First-principles data

According to LAK, parawollastonite-type CdSiO3 has a cell volume V of 779.4 Å³, a number of atoms in the cell of 60 and a volume per atom of 12.99 Å³.

According to r2SCAN+rVV10, AuIn2Bi in No. 164 has a cell volume V of 417.4 Å³, a number of atoms in the cell of 16 and a volume per atom of 26.09 Å³.

At the SevenNet-l3i5 (machine-learned potential) level, ScLaTiAlO6 in No. 146 shows a cell volume V (hexagonal axes, 30 atoms) of 349.7 Å³ and a volume per atom of 11.66 Å³.

At the r2SCAN level, ScGeSbO6 in No. 102 shows a cell volume V of 196.4 Å³ and a number of atoms in the cell of 18.

According to r2SCAN, Mn2Fe5Pt in No. 44 (remark: not the ground state; doubtful) has a cell volume V (Z = 2) of 213.1 Å³.

At the SevenNet-l3i5 (machine-learned potential) level, LiCaAlF6 in P-31m shows a cell volume V of 241.1 Å³, a number of formula units Z of 2 and a volume per atom of 13.40 Å³.

At the LDA level, CaV2O6 in No. 12 shows a cell volume V (Z = 2) of 236.0 Å³.

According to AM05, fcc Pd has a cell volume V (4 atoms) of 57.93 Å³.

At the r2SCAN level, Li3MgPt4Zn4 in No. 8 shows a cell volume V (24 atoms) of 334.3 Å³.

At the r2SCAN level, Cu7Ag in P-6m2 shows a cell volume V (Z = 1) of 98.21 Å³.

According to PBEsol, Hf3CN2 in P2/m has a cell volume V of 139.5 Å³, a number of atoms in the cell of 12 and a volume per atom of 11.62 Å³.

According to r2SCAN, Cr4B in No. 47 has a cell volume V of 223.8 Å³ and a number of atoms in the cell of 20.

At the HSE06+D3 level, GeF4 in No. 15 shows a cell volume V (20 atoms) of 313.5 Å³.

According to r2SCAN, MgTi3N4 in No. 139 has a cell volume V of 151.8 Å³ and a number of atoms in the cell of 16.

According to PET-OMat-S (machine-learned potential), chalcopyrite AgInSe2 in I-42d has a cell volume V of 463.6 Å³ and a number of atoms in the cell of 16.

At the PET-MAD-S 1.6 (machine-learned potential) level, MgGeAs2 in No. 33 shows a cell volume V (Z = 4) of 398.1 Å³ and a volume per atom of 24.88 Å³.

At the PBEsol level, YPb3 in No. 221 shows a cell volume V (Z = 1) of 110.9 Å³.

At the HSE06 level, Li2InGaSSe3 in No. 1 shows a cell volume V of 191.1 Å³ and a number of formula units Z of 1.

At the r2SCAN+rVV10 level, RhPdAuIn2 in Amm2 shows a cell volume V of 338.4 Å³ and a number of formula units Z of 4.

At the LDA level, BaMgS2O8 in P-3m1 shows a cell volume V (12 atoms) of 161.7 Å³.

According to PBEsol, NiAs-type CrTe in No. 194 has a cell volume V of 83.44 Å³ and a number of formula units Z of 2.

At the HSE06 level, Ta2Au2C in R-3m shows a cell volume V (hexagonal axes) of 230.2 Å³ and a number of atoms in the cell of 15.

According to HSE06, SrCa2P2 in No. 164 has a cell volume V of 143.4 Å³ and a number of formula units Z of 1.

According to HSE06, hexagonal Gd2O2S has a cell volume V (Z = 1) of 85.77 Å³ and a volume per atom of 17.15 Å³.

According to r2SCAN, Ba3Sr2CaO6 in No. 5 has a cell volume V of 448.4 Å³ and a number of atoms in the cell of 24.

At the PBEsol level, Y2PdAuAl4 in No. 38 shows a cell volume V of 299.8 Å³, a number of formula units Z of 2 and a volume per atom of 18.74 Å³.

According to MACE-MPA-0 (machine-learned potential), Hf2RuNi in No. 123 has a cell volume V of 66.60 Å³ and a number of atoms in the cell of 4.

At the r2SCAN+D3(BJ) level, C3Cl3N3 in No. 15 shows a cell volume V of 612.5 Å³ and a number of formula units Z of 4.

According to PBEsol, rhombohedral Ni3S2 has a cell volume V (hexagonal axes, Z = 3) of 192.9 Å³.

According to r2SCAN, MoB in No. 62 has a cell volume V (16 atoms) of 165.0 Å³.

At the r2SCAN level, Sr3Fe2TeO9 in No. 164 shows a cell volume V (15 atoms) of 184.9 Å³ and a volume per atom of 12.33 Å³.

At the PET-OMat-S (machine-learned potential) level, Li3SbS3 in No. 148 shows a cell volume V (hexagonal axes, Z = 6) of 870.8 Å³.